ordered Cd0.8Zn0.2Te(11-20) surface [R3m, #160], terminated by Cd4ZnTe5 over Cd4ZnTe5, from the bulk band edges by r2SCAN+rVV10 -> E_vac − E_CBM 4.3 eV
Co3Cu7 [Cm, #8] by DFT (PBEsol) -> ⟨d_NN⟩ (Co site, 12-fold coordination) 2.481 Å
CuSiSr [P63/mmc, #194] by PET-OMat-S (machine-learned potential) -> lowest zone-centre optic mode frequency (negative when imaginary) 77.09 1/cm
As4Hf2Pd4Ti [Pm, #6] by DFT (r2SCAN) -> shear modulus 53.6 GPa, tensile modulus 142 GPa, Poisson ratio (ν) 0.33, crystallographic density D_x 9.72 g cm⁻³, bulk modulus 136 GPa, universal anisotropy index (5G_V/G_R + K_V/K_R − 6) 0.26
ordered In0.6Ga0.4P [I-4m2, #119] by DFT (PBEsol) -> hole effective mass (harmonic mean over directions) 0.151 m_e, G_VRH 38.33 GPa, Young's modulus (Voigt–Reuss–Hill average) 97.83 GPa, elastic constant C11 131.0 GPa, elastic constant C12 30.60 GPa
FeWO4 [Cmmm] by r2SCAN+U -> net magnetization 0.0 μ_B/atom
CrCmO3 [Pnma] by r2SCAN+U -> m_e* 1.20 m_e
melt-quenched amorphous Ga14Ge11S75 by r2SCAN+rVV10 (remark: a learned potential made the glass) -> mass density ρ_m 2.67 g cm⁻³